First-principles data

cubic RbCs2AsF6 (Fm-3m) by DFT (LDA) -> unit cell volume 758.0 Å³, number of formula units Z 4, volume per atom 18.95 Å³
cubic Ta (Im-3m) by revPBE+D3 -> unit-cell volume 35.10 Å³, number of atoms in the cell 2, volume per atom 17.55 Å³
HgIn2S4 (Fd-3m) by DFT-HSE06 -> cell volume V 1304 Å³, number of formula units Z 8, volume per atom 23.29 Å³
K6Hg3O (C2/m) by DFT-r2SCAN -> unit-cell volume 742.4 Å³, number of atoms in the cell 20
CrB-type NiB by vdW-DF-cx -> cell volume V (Z = 4) 63.81 Å³, volume per atom 7.976 Å³
NaPCO (R-3) by DFT-PBEsol -> volume of the unit cell (hexagonal axes, 72 atoms) 1157 Å³, volume per atom 16.07 Å³
trigonal HgPbS2 (P3m1) by DFT-r2SCAN -> unit-cell volume 107.7 Å³, number of atoms in the cell 4
Ga2GeS (I-42d) by AM05 -> volume of the unit cell 352.5 Å³, number of formula units Z 4
cubic Na2O (Pn-3m) by MACE-MPA-0 (machine-learned potential) -> unit cell volume 126.7 Å³, number of formula units Z 2
MnGaO3 (P63/mmc) by DFT-r2SCAN -> cell volume (10 atoms) 104.5 Å³
orthorhombic Al3Ga3P4As2 (Pmm2) by SevenNet-l3i5 (machine-learned potential) -> volume of the conventional unit cell (12 atoms) 260.0 Å³
Ca4Se3Te (I4/mmm) by PET-MAD-S 1.6 (machine-learned potential) -> cell volume V 445.3 Å³, number of formula units Z 2